Computed values

## HfNiGeSi (Pmn21)
PET-OMat-S (machine-learned potential) results
unit-cell volume (8 atoms): 123.8 Å³

## cubic GeTe
GGA-PBEsol results
unit-cell volume: 205.9 Å³
number of atoms in the cell: 8